r²SCAN predicts that Pr2Cu2O5 (space group Pbam, no. 55) has an rms displacement of O along the a axis at 298 K of 0.096 Å, an rms vibrational amplitude of O in the b direction at 298 K of 0.095 Å and a 298 K rms displacement ⟨u_c²⟩^(1/2) of oxygen atoms of 0.083 Å.